DFT results

Compound	Symmetry	Theory	Result
ZnNaRbS2	C2/c	DFT (r2SCAN)	volume of the conventional unit cell 506.2 Å³; number of atoms in the cell 20
WNi3Ga2	P4/mmm	DFT (PBEsol)	volume of the conventional unit cell (Z = 1) 73.09 Å³
IrMoV2	Fm-3m	DFT (r2SCAN)	volume of the conventional unit cell 222.2 Å³; number of atoms in the cell 16
Al2GaN3	I-4m2	PET-MAD-S 1.6 (machine-learned potential)	volume of the conventional unit cell (Z = 2) 129.0 Å³
La5C	R-3m	DFT (PBEsol)	volume of the conventional unit cell (hexagonal axes) 547.0 Å³; number of atoms in the cell 18
Ga5Ru6Zr	Cmmm	DFT (r2SCAN)	volume of the conventional unit cell (24 atoms) 338.6 Å³
Al3CuPt2	Cmmm	DFT (PBEsol)	volume of the conventional unit cell (12 atoms) 166.4 Å³; volume per atom 13.86 Å³
PuAc2Rb3O6	C2/m	DFT (r2SCAN)	volume of the conventional unit cell 489.4 Å³; number of atoms in the cell 24
NaPoSe2	I4_1/amd	DFT (r2SCAN)	volume of the conventional unit cell 431.2 Å³; number of formula units Z 4
GeAs (germanium monoarsenide)	Pbam	hybrid DFT (HSE06)	volume of the conventional unit cell 647.8 Å³; number of formula units Z 12
Zn2NaRbP2	P-3m1	DFT (r2SCAN)	volume of the conventional unit cell (6 atoms) 137.2 Å³
CoNiGeSi	Pmc21	PET-MAD-S 1.6 (machine-learned potential)	volume of the conventional unit cell 98.96 Å³; number of atoms in the cell 8; volume per atom 12.37 Å³